Simulation summary

Crystal  Space group  Theory  Remark  Result
BaSrGaVO6  F-43m, #216  PET-MAD-S 1.6 (machine-learned potential)  -  unit cell volume 474.6 Å³; number of atoms in the cell 40
CuMgInTe3  Cm, #8  HSE  -  unit cell volume (12 atoms) 379.8 Å³
La2Si3  Imm2, #44  r²SCAN  -  unit cell volume (10 atoms) 252.4 Å³; volume per atom 25.24 Å³
SnC2N2Se2  P-1, #2  rev-vdW-DF2  -  unit cell volume 296.5 Å³; number of formula units Z 2; volume per atom 21.18 Å³
V3SnN  Pm-3m, #221  HSE12s  -  unit cell volume (5 atoms) 62.61 Å³; volume per atom 12.52 Å³
hcp Al  -  GGA-PBEsol  -  unit cell volume (2 atoms) 32.63 Å³
BiPd  P63/mmc  GGA-PBEsol  -  unit cell volume 88.31 Å³; number of atoms in the cell 4
Zr3C2  P63/mmc, #194  MACE-MPA-0 (machine-learned potential)  -  unit cell volume (10 atoms) 159.0 Å³; volume per atom 15.90 Å³
SbF3  P21/m, #11  r2SCAN+rVV10  -  unit cell volume 121.8 Å³; number of formula units Z 2
ZrFe3  P63/mmc  r²SCAN  -  unit cell volume 342.2 Å³; number of atoms in the cell 24
PtO  P42/m  r²SCAN  -  unit cell volume 194.5 Å³; number of formula units Z 8; volume per atom 12.16 Å³
In2Ga2Te3Se3  Cm, #8  r2SCAN+D3(BJ)  -  unit cell volume (20 atoms) 576.3 Å³; volume per atom 28.82 Å³
InVO4-III  -  optB88-vdW  -  unit cell volume (24 atoms) 330.2 Å³
Sc3In2Ga3BAl3N12  P3, #143  PET-OMat-S (machine-learned potential)  -  unit cell volume (Z = 1) 292.5 Å³
Nb3AuB4  P-6m2, #187  r²SCAN  -  unit cell volume 92.24 Å³; number of formula units Z 1; volume per atom 11.53 Å³
VNb  P21/m, #11  vdW-DF  -  unit cell volume 65.76 Å³; number of atoms in the cell 4
Y2In  P63/mmc  vdW-DF-cx  -  unit cell volume 164.7 Å³; number of formula units Z 2
Ta5C3As2  R-3m, #166  r²SCAN  -  unit cell volume (hexagonal axes, 30 atoms) 404.5 Å³
Ti3AlC2 MAX phase  -  GGA-PBE  -  unit cell volume 153.3 Å³; number of formula units Z 2
CdMg2O3  P-3m1, #164  GGA-PBEsol  -  unit cell volume (Z = 1) 63.32 Å³
Cs2LiScCl6  R-3m, #166  r²SCAN  -  unit cell volume (hexagonal axes) 1664 Å³; number of atoms in the cell 60
CsZnBi  P4/nmm, #129  r2SCAN+rVV10  -  unit cell volume (6 atoms) 207.7 Å³
MnPtF6  R-3, #148  GGA-PBE  not the ground state  unit cell volume (hexagonal axes, 24 atoms) 349.3 Å³
Cs2AuZn  R3m, #160  rev-vdW-DF2  -  unit cell volume (hexagonal axes) 552.7 Å³; number of formula units Z 3; volume per atom 46.06 Å³